We ran r2SCAN on L12 NbRu3 (space group Pm-3m) and found that its unit cell volume is 58.04 Å³, its number of formula units Z is 1 and its volume per atom is 14.51 Å³.

When ZnIn2GeN4 (space group I-42m) is calculated with LDA, the unit cell volume (16 atoms) is 206.5 Å³.

We ran PBEsol on UTi intermetallic (space group Pmma) and found that its unit cell volume (Z = 6) is 208.6 Å³.

When SnSiGe2 (space group P3m1) is calculated with PET-MAD-S 1.6+D3(BJ) (machine-learned potential), the unit cell volume is 198.8 Å³ and the number of atoms in the cell is 8.

When CoSb3 skutterudite is calculated with RPBE, the unit cell volume (32 atoms) is 775.4 Å³.

When the magnesium hafnium nitride MgHfN2 (space group Pnma) is calculated with r2SCAN, the unit cell volume is 207.8 Å³, the number of atoms in the cell is 16 and the volume per atom is 12.99 Å³.

We ran HSE06 on Sc3Al5O12 (space group Ia-3d) and found that its unit cell volume is 1586 Å³ and its number of atoms in the cell is 160.

When AuIn7 intermetallic (space group Fm-3m) is calculated with r2SCAN, the unit cell volume is 790.4 Å³ and the number of formula units Z is 4.

We ran PBEsol on Si5S6 (space group C2/m) and found that its unit cell volume is 372.8 Å³, its number of atoms in the cell is 22 and its volume per atom is 16.95 Å³.

When InAl3B2N6 (space group Cm) is calculated with PET-MAD-S 1.6 (machine-learned potential), the unit cell volume (24 atoms) is 279.8 Å³.

When the rubidium indium telluride RbInTe3 (space group P21/c) is calculated with r2SCAN+rVV10, the unit cell volume (20 atoms) is 809.4 Å³.

We ran r2SCAN+rVV10 on Cs2CoS2F (space group P-3m1) and found that its unit cell volume (Z = 1) is 130.0 Å³.

When LuScNi4 intermetallic (space group F-43m) is calculated with r2SCAN, the unit cell volume is 332.2 Å³ and the number of atoms in the cell is 24.

When the magnesium zinc oxide Mg3ZnO4 (space group Pmmm) is calculated with rigid-ion Morse (force field), the unit cell volume is 75.26 Å³ and the number of formula units Z is 1.

When KSbO2 (space group C2/c) is calculated with r2SCAN+rVV10, the unit cell volume (16 atoms) is 289.4 Å³.

When the magnesium cadmium telluride MgCdTe2 (space group Pmc21) is calculated with PBEsol, the unit cell volume is 270.6 Å³ and the number of atoms in the cell is 8.

When the cadmium telluride CdTe is calculated with PET-MAD-S 1.6 (machine-learned potential), the unit cell volume (8 atoms) is 281.5 Å³.

When the gallium aluminum nitride GaAlN2 (space group P3m1) is calculated with LDA, the unit cell volume is 85.51 Å³ and the number of formula units Z is 2.

When Sc3GaO (space group P63/mmc) is calculated with r2SCAN, the unit cell volume (Z = 2) is 166.2 Å³.

We ran PET-OMAD-S (machine-learned potential) on GaAl3N2P2 (space group Cm) and found that its unit cell volume is 239.8 Å³ and its number of formula units Z is 2.

We ran r2SCAN on PtZnSeTe (space group P4/mmm) and found that its unit cell volume (4 atoms) is 81.38 Å³ and its volume per atom is 20.34 Å³.

We ran PET-MAD-S 1.6 (machine-learned potential) on Rb2MgBr2Cl2 (space group I4/mmm) and found that its unit cell volume (14 atoms) is 431.7 Å³.

When Al3As2Sb (space group Imm2) is calculated with PBE, the unit cell volume (Z = 2) is 307.5 Å³.

We ran r2SCAN on Mg2AuIn (space group Fm-3m) and found that its unit cell volume is 313.5 Å³ and its number of atoms in the cell is 16.

We ran EAM (force field) on Fe5Co3Ni2 (space group Cmmm) and found that its unit cell volume (Z = 2) is 227.5 Å³.

When CdGeP2 chalcopyrite is calculated with PBE0, the unit cell volume (Z = 4) is 358.9 Å³ and the volume per atom is 22.43 Å³.

We ran r2SCAN on NaLiZrF6 (space group P312) and found that its unit cell volume is 110.0 Å³ and its number of formula units Z is 1.

When ScAlO3 (space group R-3) is calculated with r2SCAN, the unit cell volume (hexagonal axes) is 300.9 Å³, the number of formula units Z is 6 and the volume per atom is 10.03 Å³.

We ran r2SCAN on the yttrium copper silicide YCuSi (space group P63/mmc) and found that its unit cell volume (Z = 2) is 111.6 Å³.

When Ba3O2Se (space group I4/mmm) is calculated with PBEsol, the unit cell volume is 322.8 Å³ and the number of formula units Z is 2.

We ran PBEsol on the strontium vanadium oxide SrV2O6 (space group C2/c) and found that its unit cell volume (36 atoms) is 637.3 Å³ and its volume per atom is 17.70 Å³.

When the calcium aluminum germanide Ca3Al2Ge4 (space group C2/m) is calculated with PBEsol, the unit cell volume is 391.2 Å³, the number of atoms in the cell is 18 and the volume per atom is 21.73 Å³.